VWSeTe3 in P3m1, #156 by rev-vdW-DF2 → conventional cell volume 144.1 Å³, number of atoms in the cell 6
beta-Nb2N by PET-OMAD-S (machine-learned potential) → conventional cell volume 118.9 Å³, number of atoms in the cell 9
CdSrK2Sb2 in Pmc2_1, #26 by r2SCAN → conventional cell volume 406.4 Å³, number of formula units Z 2, volume per atom 33.87 Å³
Sr4LiB3N6 in Im-3m, #229 by LDA → conventional cell volume (Z = 2) 389.4 Å³